Calculated properties

Compound  Symmetry  Functional  Calculated density [g/cm^3]  Signed distance to the hull of all other phases (positive above) [meV/atom]  Energy of cohesion [eV/atom]  DOS at E$_{F}$ [per eV per atom]
hexagonal Ta$_{2}$Hf$_{3}$CP$_{3}$  #193  r2SCAN  12.39  201  6.85  0.39